Calculated properties

Formula & Space group & Case & Theory & Frequency at 50% cumulative lattice thermal conductivity [cm-1] & Frequency at 90% cumulative lattice thermal conductivity [cm-1] \\
\hline
rhombohedral TlHoSe$_{2}$ & R-3m & for T = 600 K & r2SCAN+rVV10 & 36 & 143 \\